DFT results

| crystal | space group | method | Drude plasma frequency [eV] | r.m.s. Fermi speed [×10⁵ m/s] | figure of merit ρ_0λ [×10⁻¹⁶ Ω m²] | minimum plasma frequency [eV] | maximum plasma frequency [eV] | resistivity–mean free path product along the best axis [×10⁻¹⁶ Ω m²] |
|---|---|---|---|---|---|---|---|---|
| monoclinic intermetallic CaNi2Sn3 | C2/m | r²SCAN | 3.49 | 4.92 | 21.0 | 2.44 | 4.47 | 13.5 |